First-principles data

GePbC (P3m1)
functional: GGA-PBEsol
density of states at the Fermi level: 0.373 states/eV per atom